trigonal ordered In0.5Al0.5P0.5As0.5 in P3m1 by PET-MAD-S 1.6+D3(BJ) (machine-learned potential) => cell volume (4 atoms) 95.74 Å³
monoclinic K2CaThSe4 in P2/m by r²SCAN+rVV10 => unit cell volume 241.9 Å³, number of atoms in the cell 8
CsLaO2 in R-3m by r²SCAN+rVV10 => cell volume V (hexagonal axes, 12 atoms) 250.7 Å³, volume per atom 20.89 Å³
rhombohedral MgZn3Se4 in R3m by HISS+SOC => volume of the unit cell (hexagonal axes) 564.6 Å³, number of formula units Z 3